Computed values

| formula | symmetry | method | volume [Å³/atom] |
|---|---|---|---|
| RaVSi2O7 | I4/mmm | r2SCAN+U | 13.3 |